Task: estimate the MACE-MPA-0 (machine-learned potential) result for trigonal In₆NP₂As₃ in P3m1, trigonal.
Answer: volume of the conventional unit cell 313.9 Å³ and number of atoms in the cell 12

Task: estimate the DFT (PBEsol) result for HgBiOTe in C2.
Answer: volume of the conventional unit cell (Z = 4) 373.2 Å³ and volume per atom 23.33 Å³

Q: What does DFT (PBE) give for trigonal HgZn₃S₂Se₂ in P3m1, trigonal?
A: The volume of the conventional unit cell is 187.2 Å³ and the number of formula units Z is 1.

Q: What does SevenNet-l3i5 (machine-learned potential) give for orthorhombic Fe₄PdPt₃ in C222, orthorhombic?
A: The volume of the conventional unit cell is 220.1 Å³ and the number of atoms in the cell is 16.

Task: estimate the r2SCAN+rVV10 result for rhombohedral Ac₂Ga₂Te in R3̄m, rhombohedral.
Answer: volume of the conventional unit cell (hexagonal axes) 458.9 Å³ and number of atoms in the cell 15

Q: What does DFT (r2SCAN) give for monoclinic Cs₂RbSrSiS₄I in P2₁/c, monoclinic?
A: The volume of the conventional unit cell (40 atoms) is 1373 Å³.

Q: What does DFT (r2SCAN) give for tetragonal CaFe₂B₂ in I4/mmm, tetragonal?
A: The volume of the conventional unit cell (10 atoms) is 130.7 Å³.

Task: estimate the r2SCAN+U result for orthorhombic K₄FeCrO₈ in Pmn2₁, orthorhombic.
Answer: volume of the conventional unit cell (28 atoms) 458.6 Å³

Q: What does DFT (r2SCAN) give for La2Pd3Ag6 in P-62m?
A: The volume of the conventional unit cell (Z = 1) is 231.2 Å³ and the volume per atom is 21.02 Å³.

Task: estimate the MS0 result for monoclinic TiWGeSi₃ in C2, monoclinic.
Answer: volume of the conventional unit cell 168.8 Å³, number of formula units Z 2 and volume per atom 14.07 Å³

Task: estimate the r2SCAN+rVV10 result for Li2InGaO4 in Pc.
Answer: volume of the conventional unit cell (16 atoms) 185.1 Å³ and volume per atom 11.57 Å³

Q: What does DFT (r2SCAN) give for SrIr2As2 in I4/mmm?
A: The volume of the conventional unit cell (Z = 2) is 202.0 Å³ and the volume per atom is 20.20 Å³.

Q: What does r2SCAN+rVV10 give for monoclinic Pt₅Au in C2/m, monoclinic?
A: The volume of the conventional unit cell (24 atoms) is 370.6 Å³.

Task: estimate the DFT (r2SCAN) result for orthorhombic CaLa₂MgAl₂ in Cmmm, orthorhombic.
Answer: volume of the conventional unit cell (12 atoms) 340.3 Å³ and volume per atom 28.36 Å³

Q: What does DFT (r2SCAN) give for lonsdaleite germanium?
A: The volume of the conventional unit cell is 91.30 Å³, the number of atoms in the cell is 4 and the volume per atom is 22.82 Å³.

Task: estimate the DFT (r2SCAN) result for tetragonal Li₄EuYbSn₂ in P4/mmm, tetragonal.
Answer: volume of the conventional unit cell (8 atoms) 167.5 Å³